Simulation summary

r2SCAN predicts that IrNi₄V (#12) has a size of the spin moment per vanadium atom with spin-orbit interaction included of 0.25 μB, a size of the spin moment per nickel atom with spin-orbit interaction included of 0.15 μB, a size of the spin moment per iridium atom with spin-orbit interaction included of 0.17 μB and a spin contribution to the total magnetic moment with SOC of 0.43 μB per formula unit.
r2SCAN gives Ni₆CoMo₂ (#12) a Mo 4d partial density of states at the Fermi level per eV per Mo atom of 1.12, a Co 3d partial density of states at the Fermi level per eV per Co atom of 0.82 and a Ni 3d partial density of states at the Fermi level per eV per Ni atom of 0.85.
r²SCAN+rVV10 gives In₂BiTe₄ (#126) a nearest-neighbour bond length d(In–Te) of 2.81 angstrom and a nearest-neighbour bond length d(Bi–Te) of 3.17 angstrom.
r2SCAN gives SrPd2Al8 (C2/m) a product of resistivity and electron mean free path along the least favourable axis of 22.5 ×10⁻¹⁶ Ω m².
HSE06 gives Sm₂SiAt₂ (#166) (remark: 4f levels left out) a calculated E_g of 0.33 eV.
r²SCAN+U gives cubic Cr₃B₇O₁₃Cl a 3d orbital population per Cr atom (occupied states) of 4.4, a mean energy of the filled chromium 3d states measured from the valence band edge of -1.38 eV, a 2p orbital population per B atom (occupied states) of 1.1, a mean energy of the filled boron 2p states measured from the valence band edge of -8.09 eV, a 2p orbital population per O atom (occupied states) of 4.9 and a mean energy of the filled oxygen 2p states measured from the valence band edge of -5.95 eV.
HSE06 gives Sn₂Cd₂BaNa₂ (#166) a calculated E_g of 0.00 eV.
r2SCAN predicts that SnAu₃ (#139) has an average volume per atom of 19.0 Å3/atom.
r²SCAN+rVV10 gives AlMnSr₂Se₅ (#36) an average volume per atom of 24.9 Å3/atom.
HSE06 predicts that ordered In₀.₅Al₀.₂₅Ga₀.₂₅P₀.₅Sb₀.₅ (#6) has an average volume per atom of 27.1 Å3/atom.
r²SCAN+U gives FeBa₃F₉ (#62) a μ_Fe of 4.05 μB.
HSE06 gives ZrCo₂O₄ (#88) a calculated E_g of 2.71 eV.
HSE06 predicts that the CuTiB (001) surface (#63) (6.0 Å slab) has a calculated E_g of 0.00 eV.
r²SCAN+rVV10 predicts that Pd₂AgTe₄ (#10) has an elastic tensor component C11 of 100 GPa, an elastic tensor component C12 of 46.7 GPa, an elastic tensor component C13 of 47.8 GPa, an elastic tensor component C22 of 118 GPa, an elastic tensor component C23 of 58.5 GPa and an elastic tensor component C33 of 82.3 GPa.
r²SCAN with HSE06 band edges gives Nb on Ta's site in Li4TaNb3O12 (R3) (remark: further charges may be stable) a ZPL (e⁻ capture at q = +3) of 4.03 eV, a relaxation energy for electron capture in charge state +3 of 1.32 eV, a mean phonon energy ħω for electron capture at q = +3 of 79 meV, a lower-bound Huang-Rhys factor for capture of an electron by the defect with charge +3 of 16.7, a classical activation energy for non-radiative electron capture by a centre of charge +3 of 1.38 eV and a luminescence peak if a centre of charge +3 captures an electron radiatively of 2.70 eV.
HSE06 predicts that ordered Mg₀.₅Zn₀.₅Na₂SiSe₄ (#38) has a CBM effective mass of 0.23 m_0.